Calculated properties

When Na3CaMg3AlF14 (R-3m) (at 300 K) is calculated with DFT-r2SCAN, the lattice thermal conductivity within one 100 nm grain (a) is 1.9 W/(m K), the lattice thermal conductivity within one 100 nm grain (b) is 1.9 W/(m K) and the lattice thermal conductivity within one 100 nm grain (c) is 2.0 W/(m K).
We ran DFT-HSE06 on amorphous Ga13Ge11Te76 (remark: a learned potential made the glass) and found that its theoretical gap without tail states is 1.244 eV.
When orthorhombic LiPd2O4 (Imma, no. 74) is calculated with DFT-r2SCAN, the electrons per atom (filled shells, Pd 4d) is 8.0, the band centre from the valence band top (filled shells, Pd 4d) is -3.96 eV, the electrons per atom (filled shells, O 2p) is 4.9 and the band centre from the valence band top (filled shells, O 2p) is -4.07 eV.
When orthorhombic CuAu8In2 (Immm, no. 71) is calculated with DFT-r2SCAN, the absorption of a small sphere in water (400 to 700 nm) is 24 μm²/μm³ and the absorption of a small sphere in water (700 to 1350 nm) is 1.7 μm²/μm³.
We ran DFT-r2SCAN on orthorhombic BaPtSn4 (Cmcm, no. 63) and found that its states at Fermi level with spin-orbit coupling is 0.45 per eV per atom.
We ran DFT-r2SCAN on tetragonal MnNi15Al4 (P4/mmm, no. 123) and found that its site moments (Mn) is 3.55 μB.
When hexagonal Ta3B2S (P63/mmc, no. 194) is calculated with DFT-r2SCAN, the formation energy is -0.8 eV per atom.
We ran r2SCAN+SOC on electrons in β-Ca2SiO4 (P21/c) and found that its highest power factor over relaxation time (300 K) is 2.9 ×10¹⁰ W/(m K² s), its highest power factor over relaxation time (600 K) is 7.4 ×10¹⁰ W/(m K² s) and its highest power factor over relaxation time (900 K) is 12 ×10¹⁰ W/(m K² s).